Simulation summary

Sr2MgBi2 (Cmc21) was studied in PBEsol, where its unit cell volume equals 693.2 Å³, its number of atoms in the cell equals 20 and its volume per atom equals 34.66 Å³. Within r2SCAN, Ba4NiZn3 (Pmm2) is found to have a unit cell volume (8 atoms) of 283.9 Å³.